{"formula": "AcGeIrO6", "sg": "P-31c", "xc": "r²SCAN", "per-atom electron population of the occupied Ac(6d) states": 0.9, "Ac 6d-band center vs. VBM (occupied states) [eV]": -4.27, "per-atom electron population of the occupied Ac(5f) states": 0.4, "Ac 5f-band center vs. VBM (occupied states) [eV]": -3.68, "per-atom electron population of the occupied Ge(4s) states": 0.6, "Ge 4s-band center vs. VBM (occupied states) [eV]": -8.24}
{"formula": "ceria (CeO2)", "sg": "Fm-3m", "xc": "r²SCAN", "per-atom electron population of the occupied Ce(5d) states": 1.3, "Ce 5d-band center vs. VBM (occupied states) [eV]": -2.52, "per-atom electron population of the occupied Ce(4f) states": 0.9, "Ce 4f-band center vs. VBM (occupied states) [eV]": -1.01, "per-atom electron population of the occupied O(2p) states": 4.6, "O 2p-band center vs. VBM (occupied states) [eV]": -1.58}
{"formula": "Ca3Pd2As4", "sg": "C2/m", "xc": "r²SCAN", "per-atom electron population of the occupied Pd(4d) states": 9.4, "barycentre of the filled part of the Pd 4d band referenced to the Fermi energy [eV]": -3.24, "per-atom electron population of the occupied As(4s) states": 1.7, "barycentre of the filled part of the As 4s band referenced to the Fermi energy [eV]": -11.36, "per-atom electron population of the occupied As(4p) states": 4.0, "barycentre of the filled part of the As 4p band referenced to the Fermi energy [eV]": -3.48}
{"formula": "C14H14F3NO2", "sg": "P-1", "xc": "r2SCAN+rVV10", "per-atom electron population of the occupied N(2p) states": 3.3, "N 2p-band center vs. VBM (occupied states) [eV]": -5.02, "per-atom electron population of the occupied F(2p) states": 5.1, "F 2p-band center vs. VBM (occupied states) [eV]": -6.25}
{"formula": "UBaKO4", "sg": "I4mm", "xc": "r2SCAN+U", "per-atom electron population of the occupied K(3p) states": 6.0, "K 3p-band center vs. VBM (occupied states) [eV]": -13.55, "per-atom electron population of the occupied Ba(5p) states": 5.9, "Ba 5p-band center vs. VBM (occupied states) [eV]": -12.35, "per-atom electron population of the occupied U(6d) states": 1.6, "U 6d-band center vs. VBM (occupied states) [eV]": -3.95}
{"formula": "Sc7Y", "sg": "Fm-3m", "xc": "r²SCAN", "per-atom electron population of the occupied Y(4d) states": 2.5, "barycentre of the filled part of the Y 4d band referenced to the Fermi energy [eV]": -1.07, "per-atom electron population of the occupied Sc(3d) states": 1.8, "barycentre of the filled part of the Sc 3d band referenced to the Fermi energy [eV]": -0.91}
{"formula": "Ru2YGdSi4", "sg": "Pm", "xc": "r²SCAN", "per-atom electron population of the occupied Ru(4d) states": 7.6, "barycentre of the filled part of the Ru 4d band referenced to the Fermi energy [eV]": -2.92, "per-atom electron population of the occupied Si(3p) states": 2.8, "barycentre of the filled part of the Si 3p band referenced to the Fermi energy [eV]": -3.77}
{"formula": "C4N2S2BrCl", "sg": "Pnma", "xc": "r2SCAN+rVV10", "per-atom electron population of the occupied C(2p) states": 2.4, "C 2p-band center vs. VBM (occupied states) [eV]": -6.14, "per-atom electron population of the occupied N(2p) states": 3.5, "N 2p-band center vs. VBM (occupied states) [eV]": -4.33, "per-atom electron population of the occupied S(3p) states": 3.6, "S 3p-band center vs. VBM (occupied states) [eV]": -4.31}